{"formula": "Nb8SrO14", "sg": "No. 55", "case": "n-type carriers", "xc": "HSE06 + spin-orbit coupling", "Seebeck coefficient at 600 K (doping 1e+18 per cm³) [μV/K]": -619, "Seebeck coefficient at 600 K (doping 1e+19 per cm³) [μV/K]": -423, "Seebeck coefficient at 600 K (doping 1e+20 per cm³) [μV/K]": -230, "Seebeck coefficient at 600 K (doping 1e+21 per cm³) [μV/K]": -72}
{"formula": "NaCl-type tin arsenide", "xc": "r2SCAN", "resistivity rise at 300 K [% per K]": 0.35, "resistivity at 77 K [μΩ cm]": 1.7, "resistivity of 8nm wire along best of three axes at 300 K [μΩ cm]": 16, "current weighted mean free path at 300 K [nm]": 10, "Drude lifetime at 300 K [fs]": 6.7, "electronic thermal conductivity by Wiedemann Franz at 300 K [W/(m K)]": 78}
{"formula": "L10 AuFe", "xc": "r2SCAN", "remark": "metallic, and in good metals electrons carry most of the heat", "bulk over shear modulus": 3.20, "longitudinal sound speed [km/s]": 4.02, "transverse sound speed [km/s]": 1.89, "mean sound speed [km/s]": 2.12, "Debye temperature [K]": 256, "minimum lattice thermal conductivity [W/(m K)]": 0.71}
{"formula": "NaBaP", "sg": "P-62m", "xc": "r²SCAN and r²SCAN+rVV10", "remark": "signs depend on the cell's orientation", "ions' part of the Pockels coefficient (r11) [pm/V]": -3.17}
{"formula": "Ni4LaGe2", "sg": "No. 140", "xc": "r2SCAN", "interband ε2 (0.5 eV)": 53, "interband ε2 (0.75 eV)": 36, "interband ε2 (1 eV)": 28, "interband ε2 (1.25 eV)": 22, "interband ε2 (1.5 eV)": 22, "interband ε2 (2 eV)": 16}
{"formula": "tetragonal barium tungstate", "case": "n-type carriers", "xc": "HSE06 + spin-orbit coupling", "Seebeck coefficient at 600 K (doping 1e+18 per cm³) [μV/K]": -781, "Seebeck coefficient at 600 K (doping 1e+19 per cm³) [μV/K]": -582, "Seebeck coefficient at 600 K (doping 1e+20 per cm³) [μV/K]": -385, "Seebeck coefficient at 600 K (doping 1e+21 per cm³) [μV/K]": -196}
{"formula": "R-3 ZnTiO3(10-14) on P-4m2 InGaAs2(100) [zincblende (110)]", "xc": "r²SCAN+rVV10", "work of separation [J/m²]": 0.468, "shortest distance across [Å]": 1.88, "interface dipole [eV]": 0.214}
{"formula": "Mo2W4Nb", "sg": "No. 8", "case": "(001)-plane biaxial strain: -1.5%", "xc": "PBEsol", "density of states within about 0.2 eV of the Fermi level [states/eV per atom]": 0.433, "energy relative to the unstrained cell [meV/atom]": 11.70, "mean in-plane stress, positive in tension [GPa]": -7.510}
{"formula": "Ni4TiZr2Sb4", "sg": "No. 6", "xc": "r2SCAN", "magnetic moment [μB/atom]": 0.00}
{"formula": "Rb3BP2 (1 1 0) surface", "sg": "No. 15", "case": "terminated by RbP over Rb", "xc": "r²SCAN+rVV10", "filled surface states above valence top [eV]": 0.19, "empty surface states below conduction bottom [eV]": 0.20, "tensile surface stress averaged over directions [N/m]": 0.1}
{"formula": "MgTl2F4", "sg": "No. 139", "xc": "HSEsol", "lowest optical phonon at the zone centre (negative if imaginary) [cm⁻¹]": 34.77}
{"formula": "CaCoSi", "sg": "P4/nmm", "case": "Mn substituting for Co, 1 in 8", "xc": "r2SCAN", "lattice constant a [Å]": 3.963, "lattice constant c [Å]": 6.992, "mean distance from the doped site to its 4 nearest neighbours [Å]": 2.284, "change in volume per atom [%]": -4.389}
{"formula": "lead hafnate (11-20) surface", "sg": "No. 148", "case": "film 11.0 angstroms in thickness", "xc": "PET-OMat-S (machine-learned potential)", "surface energy [J/m2]": 0.70}
{"formula": "Ge13Si18P", "sg": "Pm", "xc": "r2SCAN", "nearest neighbours (Si–P) [Å]": 2.31, "nearest neighbours (Si–Si) [Å]": 2.35, "nearest neighbours (Ge–Si) [Å]": 2.39, "nearest neighbours (Ge–P) [Å]": 2.40}
{"formula": "NiCoRu4Ta2", "sg": "No. 123", "case": "-3% [001] uniaxial strain", "xc": "mBEEF", "volume [Å³/atom]": 13.3}
{"formula": "Gd3Si5–Si (110) interface, with As segregated at the interface", "xc": "r2SCAN", "interface energy [J/m²]": 0.80}
{"formula": "Cu4Y3Si2", "sg": "No. 12", "xc": "r2SCAN", "field gradient Vzz (Si) [×10²¹ V/m²]": 1.40, "field gradient's asymmetry (Si)": 0.48}
{"formula": "Ga2Pd6B", "sg": "No. 225", "xc": "r2SCAN", "volume [Å³/atom]": 14.2}
{"formula": "In2AuCuS4", "sg": "No. 42", "case": "In-site vacancy, at the defect's most favorable μ limit", "xc": "r²SCAN with HSE06 band edges", "formation energy with Fermi level at valence band top (charge +3) [eV]": 2.61, "formation energy with Fermi level at valence band top (charge +1) [eV]": 1.92, "formation energy with Fermi level at valence band top (charge -3) [eV]": 4.77}
{"formula": "moganite (silicon dioxide)", "case": "O self-interstitial", "xc": "HSE06", "transition level above valence band (+1/0) [eV]": 0.94, "transition level below conduction band (+1/0) [eV]": 6.83, "transition level above valence band (0/-1) [eV]": 3.93, "transition level below conduction band (0/-1) [eV]": 3.85, "transition level above valence band (-1/-2) [eV]": 4.60, "transition level below conduction band (-1/-2) [eV]": 3.17}
{"formula": "a-La0.61Si0.39O1.695", "xc": "r²SCAN+rVV10", "remark": "a learned potential made the glass", "harmonic heat capacity (100 K) [J/(g K)]": 0.189, "harmonic heat capacity (150 K) [J/(g K)]": 0.268, "harmonic heat capacity (200 K) [J/(g K)]": 0.326, "harmonic heat capacity (250 K) [J/(g K)]": 0.369, "harmonic heat capacity (300 K) [J/(g K)]": 0.402, "harmonic heat capacity (400 K) [J/(g K)]": 0.448}
{"formula": "AgRbH2Br4", "sg": "No. 23", "xc": "r²SCAN+rVV10", "field gradient Vzz (H) [×10²¹ V/m²]": 0.46, "field gradient's asymmetry (H)": 0.00, "quadrupole coupling size (H) [MHz]": 0.032, "highest NQR line (H) [MHz]": 0.024, "field gradient Vzz (Br) [×10²¹ V/m²]": 24.5, "field gradient's asymmetry (Br)": 0.60}
{"formula": "PdSrBaO3", "sg": "No. 12", "xc": "r²SCAN + spin-orbit coupling", "remark": "The undoped crystal's own electrons and holes change the coefficient by 10 μV/K or more up to 10¹⁹ per cm³ at 600 K and up to 10²⁰ at 900 K, and the second set's often at heavier doping and lower temperature too. Those values, of which some even have their sign reversed, hang on the gap, and on giving electrons and holes the same relaxation time. r2SCAN usually makes a gap too narrow. HSE06 gives these bands a gap of 2.01 eV", "undoped Seebeck coefficient (300 K) [μV/K]": -682, "undoped Seebeck coefficient (600 K) [μV/K]": -378, "undoped Seebeck coefficient (900 K) [μV/K]": -269}
{"formula": "Rh3ZrB", "sg": "No. 221", "xc": "r2SCAN", "remark": "−1.12 eV on another face", "adsorption energy of H by r2SCAN [eV]": -0.29}
{"formula": "C8H8O2", "sg": "No. 14", "xc": "r²SCAN+rVV10", "calculated band gap [eV]": 2.94}
{"formula": "Ge3Sb4", "sg": "P-43m", "xc": "r²SCAN+D4", "magnetic moment [μB/atom]": 0.00}
{"formula": "AlGa2Mn3", "sg": "No. 65", "case": "[010]–[001] shear strain: +3%", "xc": "LDA", "calculated band gap [eV]": 0.00}
{"formula": "Sn (101) on P (010)", "xc": "r²SCAN+rVV10", "remark": "this method failed a lab check: work of separation", "work of separation [J/m²]": 0.51}
{"formula": "TaNb2W", "sg": "F-43m", "xc": "r2SCAN", "states at the Fermi level [per eV per atom]": 1.03}
{"formula": "ScCsSe4", "sg": "No. 125", "xc": "r²SCAN+rVV10", "volume [Å³/atom]": 27.2}
{"formula": "zinc-blende SiGe", "case": "P–vacancy complex (P(Ge)–V(Si)), ordered mixed crystal", "xc": "HSE06", "remark": "shallow levels aren't counted", "highest stable charge [e]": 1, "lowest stable charge [e]": -2}
{"formula": "SrPH", "sg": "No. 160", "xc": "HSE06+D3", "highest vibration at Γ, without the longitudinal shift, in HSE06 [cm⁻¹]": 2231, "scattering efficiency of the strongest Raman line above 50 cm⁻¹ in HSE06 [10⁻⁹ per cm and steradian]": 2848.8, "share of the strongest Raman line in the spectrum's area, in HSE06 [%]": 79, "scattering efficiency of all the Raman lines above 50 cm⁻¹, longitudinal ones aside, in HSE06 [10⁻⁹ per cm and steradian]": 3604.3, "frequency of the strongest Raman line in HSE06 [cm⁻¹]": 2231}